Computed values

Crystal	Space group	Theory	Result
VTa3O10	Pm	PBE	volume of the conventional unit cell (Z = 1) 191.1 Å³
Ag5Y	F-43m	r²SCAN	volume of the conventional unit cell (24 atoms) 466.8 Å³
TiSb2	P4/nmm	r²SCAN	volume of the conventional unit cell (6 atoms) 135.2 Å³
ScAuSSe	R3m	PET-OMat-S (machine-learned potential)	volume of the conventional unit cell (hexagonal axes) 248.4 Å³; number of atoms in the cell 12